Calculations on F on Se's site in Ag2CdSnSeS3 in Cm (in the growth that favours it most) with r2SCAN+rVV10 with HSE06 band edges yield a defect formation energy at mid-gap of 1.07 eV.
With rev-vdW-DF2, we obtain for trigonal SnPt$_{3}$S$_{4}$Se$_{4}$ in P3m1 (at a pressure of 1 GPa) a volume per atom of 20.1 Å³ per atom.
With DFT-r2SCAN, we obtain for tetragonal Sc$_{2}$P$_{3}$N$_{7}$ in P-42$_{1}$m (temp. 300 K) a median mean free path of heat carriers of 55 nm, a median group speed of heat-conducting phonon modes of 5.7 km/s and a median relaxation time of heat-carrying phonons of 11 ps.
Calculations on the (112) surface of orthorhombic LuRhO$_{3}$ in Pnma (on: cation) with DFT-r2SCAN yield a NH$_{3}$ adsorption energy (ΔE$_{ads}$) at a cationic metal or metalloid center of -2.06 eV.
Calculations on rhombohedral Ir$_{3}$Zn$_{2}$ in R-3m with DFT-r2SCAN yield an average Bader volume per Ir atom of 16.1 Å³ and an average Bader volume per Zn atom of 10.7 Å³.
Calculations on orthorhombic CaSc$_{5}$Pd$_{6}$ in Cmmm with DFT-r2SCAN yield an average QTAIM charge of Ca of 1.31 e, an average QTAIM charge of Sc of 1.59 e and an average QTAIM charge of Pd of -1.54 e.
Calculations on cubic Fe$_{6}$Ga$_{2}$B in Fm-3m with DFT-r2SCAN yield a shear modulus of elasticity of 28 GPa and a Young's modulus (Y) of 79 GPa.
Calculations on BaSn2 in P-3m1 with HSE06+D3 yield a net spin moment of 0.00 μB/atom.